tetragonal BaCaTiSe4 in P4/nbm, tetragonal; SevenNet-0 (machine-learned potential); lowest q = 0 optical phonon frequency ν_opt (minus sign if imaginary): 10.95 1/cm